Computed values

Fe4Ti2O9 [#1] by r²SCAN+U -> volume of the conventional unit cell 314.1 Å³, number of formula units Z 2, volume per atom 10.47 Å³
In2Ga4AlSb7 [#160] by PBEsol -> volume of the conventional unit cell (hexagonal axes, Z = 3) 1277 Å³
CdMn2TiO6 [R3] by PBEsol -> volume of the conventional unit cell (hexagonal axes, 30 atoms) 319.6 Å³, volume per atom 10.65 Å³
TiReS3Se [P3m1] by PBE+D3(BJ) -> volume of the unit cell (Z = 1) 110.4 Å³
UNiGa [P-62m] by SevenNet-l3i5 (machine-learned potential) -> cell volume V 153.4 Å³, number of formula units Z 3
Sn2TiPtS4Te4 [#8] by PBEsol -> cell volume 614.4 Å³, number of atoms in the cell 24
Ti3PbO [#221] by AM05 -> unit cell volume (Z = 1) 73.80 Å³
PS3F [#7] by PET-MAD-S 1.6+D3(BJ) (machine-learned potential) -> conventional cell volume (Z = 2) 229.0 Å³
Ba2IrBiO6 [#2] by HSE06 (remark: doubtful) -> unit-cell volume (Z = 1) 152.0 Å³
BaAuP [#194] by r²SCAN -> unit cell volume 154.8 Å³, number of atoms in the cell 6
SnS3 [Pnma] by r²SCAN+rVV10 -> unit cell volume (Z = 4) 391.8 Å³
MgSn(BO3)2 [R-3] by HSE06 -> unit cell volume (hexagonal axes, Z = 3) 287.7 Å³
Y2Au2Te [P-6m2] by PBEsol -> volume of the conventional unit cell (Z = 1) 128.6 Å³
HfZr2GeO8 [#38] by r²SCAN -> unit cell volume (24 atoms) 264.3 Å³
EuMgNiH4 [#198] by r²SCAN -> conventional cell volume 311.6 Å³, number of atoms in the cell 28, volume per atom 11.13 Å³
Li2BrCl [P4/mmm] by r²SCAN -> unit cell volume (4 atoms) 75.24 Å³
AuAgO [#216] by SevenNet-0 (machine-learned potential) -> unit cell volume (12 atoms) 191.6 Å³
La2SnTe3 [#11] by r²SCAN+rVV10 -> cell volume (Z = 2) 380.0 Å³
W5Ta4 [C2/m] by r²SCAN+D3(BJ)-ATM -> volume of the conventional unit cell (Z = 2) 298.7 Å³
HfPdIn [#189] by r²SCAN -> unit cell volume 171.4 Å³, number of atoms in the cell 9
MgCd2C3N6 [#12] by PBEsol -> unit cell volume 295.5 Å³, number of atoms in the cell 24
InCr3S5 [C2/m] by r²SCAN -> unit cell volume (Z = 4) 689.0 Å³
MgHfF6 [#12] by rev-vdW-DF2 -> unit cell volume 253.9 Å³, number of formula units Z 2
titanium arsenide [#225] by PET-MAD-S 1.6 (machine-learned potential) -> unit cell volume (Z = 4) 138.8 Å³